LDA gives tetragonal ScYN<sub>2</sub> (P4/mmm, tetragonal) a cell volume V (Z = 1) of 49.83 Å³.
r²SCAN gives tetragonal Sr<sub>2</sub>Ir<sub>4</sub>CuSb<sub>3</sub> (P-4m2, tetragonal) (remark: doubtful) a cell volume (10 atoms) of 209.2 Å³ and a volume per atom of 20.92 Å³.
PBEsol predicts that Ba2PtH4 (I4/mmm) has a unit cell volume of 230.3 Å³ and a number of formula units Z of 2.
r²SCAN predicts that hexagonal LaAu<sub>2</sub>Cd<sub>3</sub> (P6/mmm, hexagonal) has a unit cell volume of 136.1 Å³, a number of formula units Z of 1 and a volume per atom of 22.69 Å³.
rSCAN predicts that cubic Li<sub>2</sub>IrGa (F-43m, cubic) has a unit cell volume of 210.2 Å³ and a number of atoms in the cell of 16.
PBE predicts that cubic RuSi (Fm-3m, cubic) has a unit cell volume (Z = 4) of 116.6 Å³.
GFN1-xTB (tight binding) predicts that monoclinic In<sub>6</sub>P<sub>4</sub>SbAs (Cm, monoclinic) has a cell volume of 667.7 Å³ and a number of atoms in the cell of 24.
r²SCAN gives orthorhombic Pt<sub>5</sub>Zn<sub>3</sub> (Cmmm, orthorhombic) a unit cell volume of 233.2 Å³ and a number of atoms in the cell of 16.
HSE06 predicts that rutile NbO<sub>2</sub> has a unit cell volume of 69.63 Å³ and a number of formula units Z of 2.
PBE predicts that monoclinic K<sub>3</sub>Bi<sub>2</sub> (C2/c, monoclinic) has a volume of the conventional unit cell (20 atoms) of 854.2 Å³ and a volume per atom of 42.71 Å³.
r²SCAN predicts that Al48SnGe11O96 (C2/m) has a unit-cell volume of 3101 Å³, a number of formula units Z of 2 and a volume per atom of 9.940 Å³.
vdW-DF-C09 gives Ga2PSb (P3m1) a volume of the unit cell of 99.35 Å³, a number of formula units Z of 1 and a volume per atom of 24.84 Å³.
r2SCAN+rVV10 predicts that Br<sub>2</sub>I<sub>2</sub>Ir (P-1, #2) has a volume of the conventional unit cell (40 atoms) of 1258 Å³ and a volume per atom of 31.45 Å³.
r²SCAN predicts that orthorhombic TiMoB (Cmcm, orthorhombic) has a unit cell volume (12 atoms) of 145.8 Å³.
r²SCAN predicts that MnGaNO (Pca21) (remark: not the ground state) has a volume of the conventional unit cell of 198.2 Å³, a number of atoms in the cell of 16 and a volume per atom of 12.39 Å³.
N12 predicts that monoclinic Cu<sub>2</sub>HgPbSeTe<sub>3</sub> (Cm, monoclinic) has a conventional cell volume of 470.4 Å³, a number of formula units Z of 2 and a volume per atom of 29.40 Å³.